Calculations on CrRu6Ga5 (space group Immm) with DFT (r2SCAN) yield a ΔEf of -0.30 eV per atom.